ZrNi$_2$Ge (space group P6$_3$/mmc, hexagonal) was studied in the RPA on formation and cohesion (on r2SCAN's orbitals) (remark: from hcp Zr), where its formation energy by the RPA equals -0.62 eV per atom.
Sc2AlSnC (space group P4/mmm) was studied in DFT (r2SCAN), where its wavelength (dip in reflectance) equals 460 nm and its reflectance (dip in reflectance) equals 46 %.
Within DSH, cubic perovskite yttrium monoaluminate is found to have a calculated band gap of 5.4 eV.
calcium magnesium disilicate (space group C2/c, monoclinic) was studied in DFT (r2SCAN), where its nearest neighbours (Si–O) equals 1.60 Å, its nearest neighbours (Mg–O) equals 1.94 Å and its nearest neighbours (Ca–O) equals 2.27 Å.